First-principles data

According to r2SCAN, Li$_2$ScPuS$_4$ [P2/m] has a volume per atom of 19.7 A^3/atom.
At the optB86b-vdW level, CeNi [Cmcm] shows a volume per atom of 19.8 A^3/atom.
According to r2SCAN, HfO [P-62m] (no spin) has a volume per atom of 12.4 A^3/atom.
According to r2SCAN, La$_9$In$_3$N$_2$ [P$\bar{3}$m1] has a volume per atom of 29.0 A^3/atom.
At the r2SCAN+U level, FrNiPdF$_5$ [Imma] shows a volume per atom of 16.6 A^3/atom.
According to AM05, LaAuMgSb$_2$ [P3m1] has a volume per atom of 29.7 A^3/atom.
At the r2SCAN level, HfTi$_3$C$_2$Sb$_2$ [P3m1] shows a volume per atom of 15.5 A^3/atom.
At the r2SCAN+rVV10 level, Tl3PmAc2S6 [C2/m] shows a volume per atom of 29.6 A^3/atom.
According to r2SCAN, Ti$_5$Co$_4$Rh [P4/mmm] has a volume per atom of 13.6 A^3/atom.
At the r2SCAN level, ScZr2Rh9 [P4/mmm] shows a volume per atom of 15.1 A^3/atom.
At the r2SCAN level, Ba$_2$Au$_2$In [Immm] shows a volume per atom of 30.9 A^3/atom.
According to r2SCAN, Sr$_2$PbS$_3$ [P$\bar{3}$m1] has a volume per atom of 27.4 A^3/atom.
According to r2SCAN, SrSiF$_6$ [R$\bar{3}$] has a volume per atom of 13.7 A^3/atom.
At the r2SCAN level, Sc2RuPdC (scandium ruthenium palladium carbide) [P4/mmm] shows a volume per atom of 15.7 A^3/atom.
At the PET-OMat-S (machine-learned potential) level, BaAg$_2$Ge$_3$ [P6/mmm] shows a volume per atom of 23.0 A^3/atom.
According to r2SCAN, Sc4La3BiO12 [P1] (-1% biaxial strain in the (001) plane) has a volume per atom of 13.3 A^3/atom.
According to r2SCAN+rVV10, KW2SbO8 [P1] has a volume per atom of 14.6 A^3/atom.
At the PBEsol level, Ca$_2$LaInS$_4$ [P2/m] ((001) in-plane biaxial strain of +2.4%) shows a volume per atom of 25.0 A^3/atom.
At the r2SCAN+U+rVV10 level, CsTmMnCl6 [P312] shows a volume per atom of 32.8 A^3/atom.
According to PBEsol, Ga$_2$AlB$_2$As$_5$ [R3m] (R3m configuration, 30% heteroatomic pairs) has a volume per atom of 19.0 A^3/atom.
At the rVV10 level, V2Pt2S6TeSe [P1] (no spin) shows a volume per atom of 20.2 A^3/atom.
According to r2SCAN+rVV10, Sm$_{16}$WZn$_7$Sb$_{32}$ [I$\bar{4}$2m] has a volume per atom of 26.9 A^3/atom.
At the r2SCAN level, YCo$_4$B$_4$ [P4$_2$/nmc] shows a volume per atom of 9.6 A^3/atom.
At the r2SCAN level, BaIrSnGe [P4/nmm] shows a volume per atom of 27.1 A^3/atom.